Computed values

r2SCAN+rVV10 run on CuPt2F12 in P-1 finished: B/G = 1.82, longitudinal speed of sound = 3.21 km s⁻¹, transverse sound velocity = 1.81 km s⁻¹, average sound velocity = 2.01 km s⁻¹, TD = 262 K, minimum lattice thermal conductivity = 0.73 W m⁻¹ K⁻¹